Computed values

When CaScHfPt2 (I-4m2) is calculated with r²SCAN, the modulus of the scandium nuclear quadrupole coupling e²Qq/h is 17.6 MHz, the frequency of the uppermost Sc NQR line is 3.77 MHz and the quadrupole asymmetry parameter for hafnium is 0.00. We ran r²SCAN on BaLa2O4 (No. 227) and found that its density ρ is 5.51 g/cm3, its formation energy with respect to competing phases is 22 meV per atom and its cohesive energy of the solid is 6.45 eV/atom. When a Nb vacancy in Au3NbTe4 (No. 215) is calculated with r2SCAN+rVV10 with HSE06 band edges (remark: further charges may be stable), the (4-/3-) CTL above the VBM is 1.18 eV, the (4-/3-) CTL below the CBM is 0.40 eV, the (5-/4-) CTL above the VBM is 1.20 eV and the (5-/4-) CTL below the CBM is 0.38 eV. When CdGaON (No. 29) is calculated with HSE06, the theoretical energy gap is 1.65 eV. When spinel CoRh2S4 is calculated with HSE06, the theoretical energy gap is 1.37 eV. We ran r2SCAN + spin-orbit coupling on electrons in the conduction band of Sr3Te2S (No. 164) and found that its S (600 K, doping 1e+18 cm⁻³) is -579 μV/K, its S (600 K, doping 1e+19 cm⁻³) is -382 μV/K, its S (600 K, doping 1e+20 cm⁻³) is -194 μV/K and its S (600 K, doping 1e+21 cm⁻³) is -57 μV/K. When holes in Ba5As2OS (Cmc21) is calculated with HSE06 + spin-orbit coupling, the highest power factor normalised by the relaxation time at room temperature is 3.9 ×10¹⁰ W/(m K² s), the highest power factor normalised by the relaxation time at 600 K is 8.5 ×10¹⁰ W/(m K² s) and the highest power factor normalised by the relaxation time at 900 K is 12 ×10¹⁰ W/(m K² s). We ran r2SCAN+rVV10 on a NiTiO3(0001) [R-3]/Ca2Si(100) [Pnma] stack and found that its interfacial work of separation is 2.65 J/m², its shortest nearest-neighbor distance across the interface is 2.21 angstrom and its interfacial dipole energy is 1.46 eV. When a neutral Sc-on-Ga antisite defect in ScGaAlN3 (No. 186) (36-atom supercell, referenced to the pure elements) is calculated with PBEsol, the formation energy is -2.35 eV. We ran r²SCAN on KGd2AgS4 (Cmcm) and found that its valence-band separation Ev1 − Ev2 within the VBM spin channel is 0.07 eV. We ran HSE06 + spin-orbit coupling on hole carriers in NaAu(SO4)2 (No. 14) (remark: The holes are so heavy that they may hop rather than move in bands, which the calculation assumes) and found that its S (600 K, doping 1e+18 cm⁻³) is 804 μV/K, its S (600 K, doping 1e+19 cm⁻³) is 606 μV/K, its S (600 K, doping 1e+20 cm⁻³) is 407 μV/K and its S (600 K, doping 1e+21 cm⁻³) is 210 μV/K. We ran HSE06 on KNa2YCl6 (R3) and found that its cell parameter a is 7.154 angstrom, its length of lattice vector c is 19.51 angstrom, its density ρ is 2.228 g/cm3, its average nearest-neighbour interatomic distance is 2.718 angstrom, its shortest center-to-vertex distance in the Y coordination polyhedron is 2.647 angstrom and its distance from Y to its farthest first-shell neighbor is 2.649 angstrom. We ran r2SCAN+rVV10 on In2SiSeS2 (P-1) and found that its electric field gradient (EFG) Vzz at silicon nuclei is -2.14 ×10²¹ V/m², its quadrupole asymmetry parameter for silicon is 0.99, its electric field gradient (EFG) Vzz at selenium nuclei is 21.5 ×10²¹ V/m² and its quadrupole asymmetry parameter for selenium is 0.17. When ScAl3B4O12 (No. 5) is calculated with DD-RSH-CAM, the theoretical energy gap is 9.24 eV. When the (111) surface of VFe (Pm-3m) (ending in half a plane of V over Fe) is calculated with r²SCAN, the surface formation energy is 2.81 J/m². When MgP (No. 136) is calculated with r²SCAN, the rms vibrational amplitude of magnesium along a single axis at T = 0 K is 0.059 angstrom and the rms vibrational amplitude of phosphorus along a single axis at T = 0 K is 0.053 angstrom. We ran r²SCAN on BaSn4 (No. 139) and found that its ε1 at 633 nm is 0.78 and its imaginary part of the dielectric function at 633 nm is 19. When Ta2W5 (R-3m) is calculated with MACE-MPA-0 (machine-learned potential), the G_VRH is 129.7 GPa, the Hill Young's modulus EH is 344.9 GPa, the C11 is 502.9 GPa, the C12 is 246.6 GPa, the C13 is 262.3 GPa and the C33 is 494.1 GPa. When LaRh6Ge4 (No. 187) is calculated with r²SCAN, the density ρ is 10.04 g/cm3, the formation energy with respect to competing phases is -41 meV per atom, the cohesive energy of the solid is 5.52 eV/atom and the total density of states (TDOS) at EF is 0.34 per eV per atom. When Si0.86Y0.14O0.4N1.02 glass is calculated with r2SCAN+rVV10 (remark: a learned potential made the glass), the average Born dynamical charge of nitrogen is -2.42 e, the average Born dynamical charge of oxygen is -2.08 e, the average Born dynamical charge of silicon is 3.23 e and the average Born dynamical charge of yttrium is 3.70 e. We ran r2SCAN+D3(BJ) on MoVS3Se (P3m1) and found that its mean atomic volume is 18.2 Å3/atom. When an Au(110) [Fm-3m]/CaMnO3(100) [Pnma] stack is calculated with r2SCAN+rVV10 (remark: this method failed a lab check: work of separation), the interfacial work of separation is 1.27 J/m². We ran r²SCAN on ScTi3AsP (Amm2) and found that its density ρ is 5.005 g/cm3, its average nearest-neighbour interatomic distance is 2.645 angstrom, its cell parameter a is 5.234 angstrom, its cell length b is 5.231 angstrom, its length of lattice vector c is 14.28 angstrom and its average distance from As to its 9 nearest neighbors is 2.682 angstrom. When substitutional N on the O site in dicalcium hexaborate (No. 14) (4e (0.11, 0.64, 0.03), under optimal growth conditions for forming this defect) is calculated with r2SCAN with HSE06 band edges, the formation energy (EF = Eg/2) is 1.36 eV. When YbSe4Cl6 (No. 2) is calculated with r2SCAN+rVV10, the DOS(EF) (with SOC) is 0.47 per eV per atom. When In2Al4P5Sb (P3m1) is calculated with PBEsol (remark: doubtful: the gap is so narrow that the bands may be inverted), the hole effective mass mh* harmonically averaged over directions is 0.273 m0. We ran r²SCAN on Mn2Pd8Al (No. 12) (remark: metallic, and in good metals electrons carry most of the heat) and found that its K/μ is 3.09, its longitudinal sound velocity is 4.82 km/s, its transverse sound velocity is 2.29 km/s, its average elastic wave velocity vm is 2.58 km/s, its ΘD is 313 K and its minimum lattice contribution to the thermal conductivity is 0.87 W/m-K. When Ba2ErNpS6 (No. 14) is calculated with r2SCAN+rVV10 (remark: 4f levels left out), the theoretical energy gap is 0.77 eV. When Ti3CoPt (No. 11) is calculated with r²SCAN, the ρ × λ (worst axis) is 37.9 ×10⁻¹⁶ Ω m². We ran r2SCANh on Al3NPAs (No. 44) and found that its theoretical energy gap is 1.37 eV. We ran r2SCAN+rVV10 shifted to the HSE06 gap on BaCaMgCl6 (No. 163) and found that its long-wavelength index of refraction is 1.66, its high-frequency dielectric constant is 2.76, its refractive index at a wavelength of 589 nm is 1.68, its Δn (long-wavelength limit) is 0.009, its birefringence at 589 nm is 0.010 and its Abbe number (νd) is 47. When Ca2LaAu3 (No. 65) is calculated with r²SCAN, the modulus of the lanthanum nuclear quadrupole coupling e²Qq/h is 18.9 MHz and the frequency of the uppermost La NQR line is 4.04 MHz.